According to r2SCAN+rVV10, a-Hf$_{0.74}$Si$_{0.26}$O$_{0.938}$N$_{0.708}$ (remark: a learned potential made the glass) has a phonon entropy S$_{ph}$ (T = 300 K) of 2.23 k_B per atom and a zero-point energy per atom of 77.9 meV/atom.

According to r2SCAN, TiCuGaGe (P4/nmm) has an E_above_hull of 50 meV/atom, a cohesive energy (E$_{coh}$) of 4.16 eV atom⁻¹, a DOS at E$_{F}$ of 0.54 per eV per atom, a Sommerfeld parameter γ from the bare DOS at E$_{F}$ of 5.12 mJ/(mol K²) and a ρ$_{calc}$ of 7.14 g/cm³.

According to r2SCAN+U, MnSnO$_{4}$ (Cmmm) has a molar heat capacity at constant volume at 50 K of 9.6 J/(mol K), a molar heat capacity at constant volume at 100 K of 35.4 J/(mol K), a molar heat capacity at constant volume at 200 K of 81.0 J/(mol K), a molar heat capacity at constant volume at 298 K of 107.4 J/(mol K), a molar heat capacity at constant volume at 600 K of 136.2 J/(mol K) and a molar heat capacity at constant volume at 1000 K of 144.6 J/(mol K).

According to r2SCAN, Ca$_{5}$Ni$_{2}$As (I4/mcm) has an E_above_hull of 69 meV/atom, a cohesive energy (E$_{coh}$) of 3.26 eV atom⁻¹, a DOS at E$_{F}$ of 0.36 per eV per atom, a Sommerfeld parameter γ from the bare DOS at E$_{F}$ of 6.80 mJ/(mol K²) and a ρ$_{calc}$ of 3.24 g/cm³.

At the r2SCAN level, Ba2Al3 (Immm) shows an E_above_hull of 97 meV/atom, a cohesive energy (E$_{coh}$) of 3.17 eV atom⁻¹, a DOS at E$_{F}$ of 0.59 per eV per atom, a Sommerfeld parameter γ from the bare DOS at E$_{F}$ of 6.95 mJ/(mol K²) and a ρ$_{calc}$ of 3.93 g/cm³.

At the r2SCAN level, TiZn2Sn (P4/mmm) shows an E_above_hull of 31 meV/atom, a cohesive energy (E$_{coh}$) of 2.93 eV atom⁻¹, a DOS at E$_{F}$ of 0.30 per eV per atom, a Sommerfeld parameter γ from the bare DOS at E$_{F}$ of 2.80 mJ/(mol K²), a ρ$_{calc}$ of 7.46 g/cm³ and a spin-orbit-corrected formation energy per atom of -0.209 eV atom⁻¹.

At the r2SCAN level, BaSr$_{2}$In$_{6}$O$_{12}$ (P$\bar{6}$) shows a vib. entropy (50 K) of 36 J/(mol K), a vib. entropy (100 K) of 130 J/(mol K), a vib. entropy (200 K) of 326 J/(mol K), a vib. entropy (298 K) of 485 J/(mol K), a vib. entropy (600 K) of 815 J/(mol K) and a vib. entropy (1000 K) of 1073 J/(mol K).

At the r2SCAN+rVV10 level, amorphous 66.7SiO$_{2}$-20K$_{2}$O-8P$_{2}$O$_{5}$-5.3Na$_{2}$O (mol%) (remark: a learned potential made the glass) shows a phonon entropy S$_{ph}$ (T = 300 K) of 2.30 k_B per atom and a zero-point energy per atom of 89.1 meV/atom.

According to PBEsol+DMFT, infinite-layer SrCuO$_{2}$ ((100) in-plane biaxial strain of -3.6%, no out-of-plane cell relaxation) has an electronic specific-heat coefficient γ of 2.812 mJ/(mol K²).

According to r2SCAN, quasi-harmonic to first order, at constant pressure, with the electrons' part, if any, Sc$_{2}$NiIn$_{8}$ (P4/mmm) has a heat capacity at constant pressure at 300 K (r2SCAN) of 278 J/(mol K).

At the r2SCAN+rVV10 level, Ca$_{2}$Au$_{2}$Bi (P4/mbm) shows an E_above_hull of 41 meV/atom, a cohesive energy (E$_{coh}$) of 3.72 eV atom⁻¹, a DOS at E$_{F}$ of 0.31 per eV per atom, a Sommerfeld parameter γ from the bare DOS at E$_{F}$ of 3.70 mJ/(mol K²), a ρ$_{calc}$ of 9.24 g/cm³ and a spin-orbit-corrected formation energy per atom of -0.789 eV atom⁻¹.

At the r2SCAN level, Ca3AgSn (Cmcm) shows an E_above_hull of 113 meV/atom, a cohesive energy (E$_{coh}$) of 2.95 eV atom⁻¹, a DOS at E$_{F}$ of 0.39 per eV per atom, a Sommerfeld parameter γ from the bare DOS at E$_{F}$ of 4.55 mJ/(mol K²), a ρ$_{calc}$ of 3.84 g/cm³ and a spin-orbit-corrected formation energy per atom of -0.470 eV atom⁻¹.